Computed values

compound; symmetry; case; functional; remark; result
TiSn₂O₄; P3̄m1, trigonal; -; DFT-PBEsol; doubtful; electron effective mass 0.83 m0
Nb20Co3Pt6Al; Pm; -; DFT-r2SCAN; -; incompressibility 210 GPa
melt-quenched amorphous Ge₄₄Se₃₇Sb₁₉; -; -; r2SCAN+rVV10; a learned potential made the glass; density 5.19 g/cm^3
Bi₂ZnBa₂; Ibam, orthorhombic; Tb-on-Ba substitution, defect formation energy minimized over growth conditions; r2SCAN+rVV10 with HSE06 band edges; -; formation energy (E_F = E_g/2) 1.04 eV
HgAg₂GeTe₃S; Cm, monoclinic; -; r2SCAN+rVV10 and r2SCAN; signs depend on the cell's orientation; "piezo coefficient d31 -9.9 pC/N; piezo coefficient d32 -4.1 pC/N; piezo coefficient d33 12.2 pC/N; piezo coefficient d35 -5.5 pC/N"
C₁₃H₁₂AlCl₃N₂; P1̄, triclinic; -; r2SCAN+rVV10; -; "electron effective mass for density of states calculations 5.1 m0; effective density of states in the conduction band at 300 K 2.9e+20 cm⁻³; energy separation to the next conduction band 0.04 eV; effective mass (holes) 21 m0; hole DOS effective mass 12 m0; valence-band effective DOS at 300 K 1e+21 cm⁻³"
Al₅GaP₆; P4̄m2, tetragonal; at a pressure of 1 GPa; M08-SO; -; calculated band-gap energy 4.04 eV
Ag2Ta4O11; R-3c; O vacancy, site 36f at 0.03 0.28 0.53, in equilibrium with the phases into which the crystal would decompose; r2SCAN with HSE06 band edges; further charges may be stable; formation energy (E_F = E_g/2) 2.53 eV